Calculations on CrTiMoO6 in P42nm with r²SCAN+U yield an effective density of valence states at 300 K of 2.5e+20 per cm³, a distance to the next valence band of its spin of 0.00 eV and a distance to the valence top of the other spin of 0.78 eV.
With DFT-r2SCAN, we obtain for the chalcopyrite BeGeP2(111) surface (remark: may be polar) a surface energy of 1.29 J/m².
With r²SCAN+rVV10, we obtain for Ba2MgUSe5 in Cmc21, No. 36 a band centre from the valence band top (filled shells, Se 4p) of -2.42 eV.
Calculations on Zr5Sb3S in P63/mcm, No. 193 with DFT-r2SCAN yield a width of hyperbolic range of 0.00 eV and a mean interband ε2 from 800 to 2500 nm of 39.